| Crystal | Space group | Method | Remark | Magnetic moment [μB/atom] |
|---|---|---|---|---|
| Ti₂WB₆ | #160 | r2SCAN | - | 0.00 |
| Li₃Cu₂P₂ | #166 | PBEsol | - | 0.00 |
| GaTaF₆ | #225 | r2SCAN | - | 0.00 |
| KAgHgS₂ | #119 | r²SCAN+rVV10 | - | 0.00 |
| rock-salt CaSe | - | r²SCAN+rVV10 | - | 0.00 |
| GdTaVO₆ | #4 | r2SCAN | - | 0.00 |
| KBa₄Zn₂Al₃Sb | #187 | r2SCAN | - | 0.00 |
| LiMnAs | P4/nmm | r²SCAN+rVV10 | - | 0.00 |
| Hf2InC MAX phase | P63/mmc | r2SCAN | - | 0.00 |
| Na₂ZnS₂ | #72 | PBE | - | 0.00 |
| NiUO₄ | #119 | r²SCAN+U | - | 0.00 |
| ordered Ba₀.₁₂₅Ca₀.₈₇₅BrF | #35 | vdW-DF3-opt2 | - | 0.00 |
| La₂Ni₂O₅ | #55 | r²SCAN+U | - | 0.00 |
| Ag₂HgO₂ | #88 | r2SCAN | - | 0.00 |
| Ca₂HgGe | #225 | r2SCAN | - | 0.00 |
| RbOs2P2 | I4/mmm | r²SCAN+rVV10 | - | 0.00 |
| FeCoNiSi | F-43m | r2SCAN | - | 0.00 |
| AcAgO₂ | #166 | r²SCANh | - | 0.00 |
| K₂PtC₆Sb₂ | #164 | r2SCAN | - | 0.00 |
| In4SiS4 | P-421c | PBE | - | 0.00 |
| SrCaCrTcO₆ | #4 | r2SCAN | - | 0.10 |
| ZnAl₂S₄ | #166 | r2SCAN | - | 0.00 |
| RbFeS₂ | #15 | r²SCAN+rVV10 | - | 0.00 |
| Ca₂MnSbO₆ | #2 | r²SCAN+U+rVV10 | - | 0.40 |
| CaRe₂O₈ | #164 | HSE06 | - | 0.00 |
| Ba₂PbTeO₆ | #148 | PBEsol | - | 0.00 |
| CaCu(CO₃)₂ | #14 | r2SCAN | the magnetic order is undecided | 0.10 |
| TaH | #131 | r2SCAN | - | 0.00 |
| Nowotny–Juza LiZnP | - | HSE06 | - | 0.00 |
| perovskite CaFeO₃ | #62 | r²SCAN+U | - | 0.80 |
| Ag3SbS4 | R3c | r2SCAN | - | 0.00 |
| NaYNiRuO₆ | #7 | r²SCAN+U | - | 0.00 |